Simulation summary

r2SCAN gives tetragonal Ag₂MgGeS₄ in No. 82 a K/G of 3.71, a longitudinal sound velocity of 4.48 km/s, a transverse wave speed cT of 2.00 km/s, an average acoustic velocity of 2.25 km/s, a Debye temperature of 238 K and a glass limit of κ_lat of 0.59 W m⁻¹ K⁻¹.

r2SCAN gives rhombohedral NiRh₄Ge₂ in No. 166 (remark: metallic, and in good metals electrons carry most of the heat) a K/G of 2.41, a longitudinal sound velocity of 5.59 km/s, a transverse wave speed cT of 2.89 km/s, an average acoustic velocity of 3.23 km/s, a Debye temperature of 398 K and a glass limit of κ_lat of 1.1 W m⁻¹ K⁻¹.

r2SCAN+rVV10 predicts that triclinic C₁₂H₆N₄ in No. 2 has a K/G of 2.35, a longitudinal sound velocity of 4.18 km/s, a transverse wave speed cT of 2.18 km/s, an average acoustic velocity of 2.44 km/s, a Debye temperature of 334 K and a glass limit of κ_lat of 1.0 W m⁻¹ K⁻¹.

r2SCAN gives monoclinic LaTaO₄ in No. 13 a K/G of 2.32, a longitudinal sound velocity of 5.47 km/s, a transverse wave speed cT of 2.86 km/s, an average acoustic velocity of 3.20 km/s, a Debye temperature of 397 K and a glass limit of κ_lat of 1.1 W m⁻¹ K⁻¹.

r2SCAN gives orthorhombic Sn₃B₃O₇F in No. 33 a K/G of 1.63, a longitudinal sound velocity of 3.52 km/s, a transverse wave speed cT of 2.04 km/s, an average acoustic velocity of 2.27 km/s, a Debye temperature of 269 K and a glass limit of κ_lat of 0.67 W m⁻¹ K⁻¹.

r2SCAN gives cubic TiFe₂Ir in No. 216 (remark: metallic, and in good metals electrons carry most of the heat) a K/G of 2.40, a longitudinal sound velocity of 5.34 km/s, a transverse wave speed cT of 2.76 km/s, an average acoustic velocity of 3.09 km/s, a Debye temperature of 388 K and a glass limit of κ_lat of 1.1 W m⁻¹ K⁻¹.

r2SCAN+rVV10 gives tetragonal Ba₂NiIrSi₂ in No. 115 (remark: metallic, and in good metals electrons carry most of the heat) a K/G of 1.81, a longitudinal sound velocity of 2.99 km/s, a transverse wave speed cT of 1.69 km/s, an average acoustic velocity of 1.87 km/s, a Debye temperature of 187 K and a glass limit of κ_lat of 0.40 W m⁻¹ K⁻¹.

r2SCAN gives monoclinic Pd₅Pt₂ in No. 12 (remark: metallic, and in good metals electrons carry most of the heat) a K/G of 3.48, a longitudinal sound velocity of 4.38 km/s, a transverse wave speed cT of 2.00 km/s, an average acoustic velocity of 2.25 km/s, a Debye temperature of 272 K and a glass limit of κ_lat of 0.77 W m⁻¹ K⁻¹.

r2SCAN gives LiBa3Os2O9 in P63/mmc (remark: metallic, and in good metals electrons carry most of the heat) a K/G of 2.51, a longitudinal sound velocity of 4.34 km/s, a transverse wave speed cT of 2.22 km/s, an average acoustic velocity of 2.48 km/s, a Debye temperature of 309 K and a glass limit of κ_lat of 0.85 W m⁻¹ K⁻¹.

r2SCAN+U predicts that tetragonal MgNi₂O₄ in No. 141 has a K/G of 2.61, a longitudinal sound velocity of 7.21 km/s, a transverse wave speed cT of 3.63 km/s, an average acoustic velocity of 4.07 km/s, a Debye temperature of 563 K and a glass limit of κ_lat of 1.7 W m⁻¹ K⁻¹.

r2SCAN predicts that tetragonal Zr₃Ti₂Zn in No. 123 (remark: metallic, and in good metals electrons carry most of the heat) has a K/G of 3.80, a longitudinal sound velocity of 4.63 km/s, a transverse wave speed cT of 2.04 km/s, an average acoustic velocity of 2.31 km/s, a Debye temperature of 253 K and a glass limit of κ_lat of 0.66 W m⁻¹ K⁻¹.

r2SCAN gives triclinic RbY(SeO₃)Cl₂ in No. 2 a K/G of 2.15, a longitudinal sound velocity of 3.80 km/s, a transverse wave speed cT of 2.04 km/s, an average acoustic velocity of 2.28 km/s, a Debye temperature of 234 K and a glass limit of κ_lat of 0.52 W m⁻¹ K⁻¹.